DFT results

[the study of adsorption in HSE06 (starting from r2SCAN+rVV10's structures)] thallium zirconium telluride (Tl2ZrTe3) (P21/m), (001)-oriented surface (remark: at this coverage): H adsorption energy (HSE06) = 1.13 eV
[the study of adsorption in HSE06 (starting from r2SCAN's structures)] titanium molybdenum indium carbide (TiMo2In2C2) (P3m1), (0001)-oriented surface: H adsorption energy (HSE06) = 0.03 eV
[the study of adsorption in HSE06 (starting from r2SCAN's structures)] La-Cu compound LaCu3 (Cmcm), (010)-oriented surface: H adsorption energy (HSE06) = -0.606 eV